NaLaSe4 (P4/nbm)
functional: strained cells' stresses (r2SCAN+rVV10)
longitudinal modulus CL as entered in AMSET: 69 GPa

stannite CZSiS (I-42m)
functional: strained cells' stresses (r2SCAN)
longitudinal modulus CL as entered in AMSET: 140 GPa

Sn2GeTe3 (P3m1), temperature: 600, bands: hse06, carriers: electrons, doping: 19
functional: strained cells' stresses (r2SCAN)
longitudinal modulus CL as entered in AMSET: 57 GPa

TiRu2Si (Fm-3m)
functional: strained cells' stresses (r2SCAN)
longitudinal modulus CL as entered in AMSET: 465 GPa